{"formula": "ordered SnSe₀.₅S₀.₅", "sg": "Pm", "xc": "DFT (LDA)", "cell volume V [Å³]": 97.13, "number of atoms in the cell": 4}
{"formula": "K₃AgSe₄", "sg": "Immm", "xc": "r2SCAN+rVV10", "cell volume V (16 atoms) [Å³]": 493.4}
{"formula": "B1 indium nitride", "xc": "DFT (PBE)", "cell volume V [Å³]": 106.1, "number of formula units Z": 4}
{"formula": "LaGeP₂", "sg": "P1̄", "xc": "r2SCAN+rVV10", "cell volume V [Å³]": 379.5, "number of atoms in the cell": 16}
{"formula": "ceria (CeO₂)", "sg": "I4₁/amd", "xc": "DFT (r2SCAN)", "cell volume V [Å³]": 215.5, "number of atoms in the cell": 12}
{"formula": "Ba₂Cd₃AuGe₄", "sg": "C222", "xc": "PET-MAD-S 1.6 (machine-learned potential)", "cell volume V [Å³]": 484.5, "number of formula units Z": 2, "volume per atom [Å³]": 24.23}
{"formula": "YIn4N5", "sg": "I4/mmm", "xc": "DFT (PBEsol)", "cell volume V [Å³]": 259.1, "number of atoms in the cell": 20}
{"formula": "Fe₃Ni₂Cu", "sg": "C2", "xc": "DFT (PBEsol)", "cell volume V (12 atoms) [Å³]": 131.4}
{"formula": "Zr3N2", "sg": "Immm", "xc": "DFT (r2SCAN)", "cell volume V (10 atoms) [Å³]": 146.5}
{"formula": "Ca₂LaCu₄Ga₂", "sg": "C2/m", "xc": "DFT (r2SCAN)", "cell volume V [Å³]": 361.1, "number of formula units Z": 2}
{"formula": "La₂AlSe₅", "sg": "P1", "xc": "r2SCAN+rVV10", "cell volume V (Z = 6) [Å³]": 1260}
{"formula": "NaAuTe", "sg": "P6₃/mmc", "xc": "PET-OMat-S (machine-learned potential)", "cell volume V (6 atoms) [Å³]": 167.4, "volume per atom [Å³]": 27.90}
{"formula": "Ga₂Al₃PN₄", "sg": "R3m", "xc": "PBEsol+D3(BJ)", "cell volume V (hexagonal axes, 30 atoms) [Å³]": 365.1}
{"formula": "Sc₄SiTeSe₂", "sg": "P2/m", "xc": "DFT (r2SCAN)", "cell volume V [Å³]": 174.3, "number of formula units Z": 1, "volume per atom [Å³]": 21.79}
{"formula": "RbCa5Ta2Nb4O19", "sg": "Pmc21", "xc": "DFT (r2SCAN)", "cell volume V (Z = 2) [Å³]": 820.9, "volume per atom [Å³]": 13.24}
{"formula": "cesium aluminum hydride (CsAlH₄)", "sg": "F4̄3m", "xc": "DFT (r2SCAN)", "cell volume V (Z = 4) [Å³]": 511.7}
{"formula": "germanium telluride (GeTe)", "sg": "I4/m", "xc": "rVV10", "cell volume V (Z = 8) [Å³]": 564.2}
{"formula": "zinc-blende HgSe", "sg": "F-43m", "xc": "PET-OMAD-S (machine-learned potential)", "cell volume V [Å³]": 230.7, "number of atoms in the cell": 8}
{"formula": "LaNbGe", "sg": "P4/nmm", "xc": "DFT (PBEsol)", "cell volume V (6 atoms) [Å³]": 135.7}
{"formula": "CsLu₇S₁₁", "sg": "Cmce", "xc": "BEEF-vdW", "cell volume V (152 atoms) [Å³]": 3954}
{"formula": "Th₄N₂As₂SO", "sg": "C222", "xc": "LAK", "cell volume V (Z = 2) [Å³]": 442.1}
{"formula": "HfZr₄N₅", "sg": "I4/m", "xc": "DFT (r2SCAN)", "cell volume V [Å³]": 239.2, "number of formula units Z": 2}
{"formula": "AgAl", "sg": "R3̄m", "xc": "DFT (LDA)", "cell volume V (hexagonal axes, Z = 3) [Å³]": 94.75}
{"formula": "Ag₂ZnZrTe₄", "sg": "I4̄", "xc": "N12", "cell volume V (16 atoms) [Å³]": 505.9}
{"formula": "Tl₂TiBr₆", "sg": "I4/m", "xc": "r2SCAN+rVV10", "cell volume V (18 atoms) [Å³]": 535.0, "volume per atom [Å³]": 29.72}
{"formula": "K2FeO3", "sg": "Cmcm", "xc": "DFT (r2SCAN)", "cell volume V [Å³]": 426.5, "number of atoms in the cell": 24}
{"formula": "Hf₆In₂N", "sg": "P3̄m1", "xc": "r2SCAN+D3(BJ)", "cell volume V (Z = 1) [Å³]": 173.2, "volume per atom [Å³]": 19.25}
{"formula": "barium peroxide (BaO₂)", "sg": "Cmcm", "xc": "DFT (PBEsol)", "cell volume V [Å³]": 239.0, "number of atoms in the cell": 12}
{"formula": "V3PtN", "sg": "Pm-3m", "xc": "DFT (r2SCAN)", "cell volume V [Å³]": 61.20, "number of atoms in the cell": 5}
{"formula": "ε-FeSi-type nickel monosilicide", "xc": "PET-MAD-S 1.6 (machine-learned potential)", "cell volume V [Å³]": 89.35, "number of formula units Z": 4, "volume per atom [Å³]": 11.17}
{"formula": "GeSi₂", "sg": "C2/m", "xc": "DFT (r2SCAN)", "cell volume V [Å³]": 251.2, "number of formula units Z": 4}
{"formula": "Au", "sg": "Im-3m", "xc": "DFT (r2SCAN)", "cell volume V (2 atoms) [Å³]": 35.34}